Simulation summary

Within DFT (r2SCAN), AgCu$_7$ (space group Fm-3m) is found to have a λ⟨ω²⟩ of 50 meV² and an ω$_{log}$ (r2SCAN, with any SOC correction) of 16.7 meV.